Simulation summary

Calculations on double perovskite barium indium tantalate with DFT-r2SCAN yield a ρ of 7.73 g/cm³, a decomposition energy ΔEd (compound minus competing phases) of -71 meV per atom and an energy of cohesion of 6.13 eV/atom.

Calculations on BaSr2SiO5 [I4/mcm] with DFT-r2SCAN yield a volume per atom of 14.9 A^3/atom.

With DFT-r2SCAN, we obtain for zinc cyanamide [Cmc21] a ΔHf of -0.14 eV/atom.

With PBEsol+D3(BJ), we obtain for a sheet of 4H-SnS2 [P63mc] (1 layer) a cleaving energy of 0.56 J m⁻².